## La₃Mg₂Al₇ (space group R3̄m, rhombohedral)
r2SCAN meta-GGA results
shear modulus: 51.6 GPa
elastic modulus (E): 123 GPa
transverse contraction ratio: 0.19
crystal density: 4.11 g/cm³
B: 66.7 GPa
AU: 0.02

## MgTa₃S₆ (space group P6₃22, hexagonal)
r2SCAN meta-GGA results
shear modulus: 52.9 GPa
elastic modulus (E): 130 GPa
transverse contraction ratio: 0.23
crystal density: 6.73 g/cm³
B: 74.9 GPa
AU: 0.92

## monocalcium aluminate (space group P2₁, monoclinic)
r2SCAN meta-GGA results
shear modulus: 50.1 GPa
elastic modulus (E): 126 GPa
transverse contraction ratio: 0.26
crystal density: 2.94 g/cm³
B: 83.4 GPa
AU: 0.26
expt.: CaAl2O4 (P21/c): density = 2.98 g/cm³ (printed as relative density)

## Mg2Ga2S5 (space group P-3m1)
r2SCAN+rVV10 results
shear modulus: 27.2 GPa
elastic modulus (E): 68.3 GPa
transverse contraction ratio: 0.26
crystal density: 3.22 g/cm³
B: 43.1 GPa
AU: 1.3

## Pd₉SnBi₂ (space group P4/mmm, tetragonal)
r2SCAN meta-GGA results
shear modulus: 38.6 GPa
elastic modulus (E): 107 GPa
transverse contraction ratio: 0.38
crystal density: 12.3 g/cm³
B: 147 GPa
AU: 0.16

## Sr₂Ca₂Zn₃ (space group R3̄m, rhombohedral)
r2SCAN meta-GGA results
shear modulus: 15.1 GPa
elastic modulus (E): 37.4 GPa
transverse contraction ratio: 0.24
crystal density: 3.50 g/cm³
B: 23.7 GPa
AU: 0.09

## Ni4GaAl3 (space group P4/mmm)
r2SCAN meta-GGA results
shear modulus: 75.5 GPa
elastic modulus (E): 198 GPa
transverse contraction ratio: 0.31
crystal density: 6.79 g/cm³
B: 178 GPa
AU: 2.3

## ordered Na₀.₇₅Li₀.₂₅CdAlP₂ (space group P1, triclinic)
r2SCAN meta-GGA results
shear modulus: 27 GPa
elastic modulus (E): 68 GPa